Calculated properties

monoclinic Ag2P3 in C2/m, #12 by r2SCAN → NN P–P separation 2.18 Å, shortest Ag–P distance 2.39 Å
rhombohedral Sm6TcO12 in R-3, #148 by r2SCAN → shortest Tc–O distance 1.94 Å, shortest Sm–O distance 2.25 Å
tetragonal YNi2Si2 in P4/nmm, #129 by r2SCAN → shortest Ni–Si distance 2.30 Å, shortest Y–Si distance 3.01 Å
monoclinic LiInP2O7 (lithium indium diphosphate) in P2_1, #4 by r2SCAN → shortest P–O distance 1.51 Å, shortest Li–O distance 1.97 Å, shortest In–O distance 2.10 Å
monoclinic K3Ac2BiO6 in C2/m, #12 by r2SCAN → shortest Bi–O distance 2.45 Å, shortest Ac–O distance 2.53 Å, shortest K–O distance 2.80 Å
orthorhombic ZrCu2Zn10 in Fmmm, #69 by r2SCAN → shortest Cu–Zn distance 2.47 Å, NN Zn–Zn separation 2.49 Å, shortest Zr–Zn distance 2.99 Å
rhombohedral AgSb(SO4)2 in R-3, #148 by r2SCAN → shortest S–O distance 1.45 Å, shortest Sb–O distance 2.31 Å, shortest Ag–O distance 2.83 Å
monoclinic C14H14ClN3O2 in P2_1, #4 by r2SCAN+rVV10 → shortest C–H distance 1.08 Å, shortest C–O distance 1.22 Å, NN N–N separation 1.29 Å, NN C–C separation 1.34 Å, shortest C–N distance 1.36 Å, shortest C–Cl distance 1.74 Å
orthorhombic Sc2MnCo2 in Immm, #71 by r2SCAN → NN Co–Co separation 2.26 Å, shortest Mn–Co distance 2.44 Å, shortest Sc–Co distance 2.73 Å
triclinic C15H8ClNO2 in P-1, #2 by r2SCAN+rVV10 → shortest C–H distance 1.08 Å, shortest C–O distance 1.23 Å, NN C–C separation 1.35 Å, shortest C–N distance 1.38 Å, shortest C–Cl distance 1.74 Å
orthorhombic CaBiO(CO3)F in Pcca, #54 by r2SCAN → shortest C–O distance 1.27 Å, shortest Bi–O distance 2.28 Å, shortest Ca–F distance 2.29 Å
monoclinic Pt5Sb2 in C2/c, #15 by r2SCAN → shortest Pt–Sb distance 2.61 Å
tetragonal EuVO4 (europium orthovanadate) in I4_1/a, #88 by r2SCAN → shortest V–O distance 1.72 Å, shortest Eu–O distance 2.41 Å
Zn3FeCr8Se16 in R3m by r2SCAN → shortest Fe–Se distance 2.44 Å, shortest Zn–Se distance 2.45 Å, shortest Cr–Se distance 2.54 Å
Pd2ZnAl4 in P4/mmm by r2SCAN → shortest Pd–Al distance 2.53 Å, shortest Zn–Al distance 2.69 Å
hexagonal Y2Ir3Ga in P6_3/mmc, #194 by r2SCAN → shortest Ir–Ga distance 2.59 Å, shortest Y–Ir distance 2.97 Å
Zr3Cu2Zn in Fd-3m by r2SCAN → shortest Cu–Zn distance 2.55 Å, shortest Zr–Cu distance 2.87 Å
monoclinic Cu2As2Se5 in C2/m, #12 by r2SCAN+rVV10 → shortest As–Se distance 2.39 Å, shortest Cu–Se distance 2.41 Å
orthorhombic Ce3Zn11 in Immm, #71 by r2SCAN → NN Zn–Zn separation 2.49 Å, shortest Ce–Zn distance 3.04 Å
hexagonal MnFe6Ge in P-6m2, #187 by r2SCAN → NN Fe–Fe separation 2.45 Å, shortest Fe–Ge distance 2.58 Å, shortest Mn–Fe distance 2.58 Å
tetragonal Zr2Rh2Cu2InAl in P-4m2, #115 by r2SCAN → shortest Rh–Al distance 2.69 Å, shortest Zr–Rh distance 2.69 Å, shortest Zr–Cu distance 2.70 Å, shortest Cu–In distance 2.81 Å
monoclinic Li3Er2BiS6 in C2/m, #12 by r2SCAN → shortest Li–S distance 2.68 Å, shortest Er–S distance 2.71 Å, shortest Bi–S distance 2.79 Å
orthorhombic Sc2FeNiGa4 in Amm2, #38 by r2SCAN → shortest Ni–Ga distance 2.45 Å, shortest Fe–Ga distance 2.48 Å, shortest Sc–Ni distance 2.74 Å, shortest Sc–Fe distance 2.79 Å
Eu3Lu2Sb3O14 in R-3m by r2SCAN → shortest Sb–O distance 1.95 Å, shortest Lu–O distance 2.12 Å, shortest Eu–O distance 2.35 Å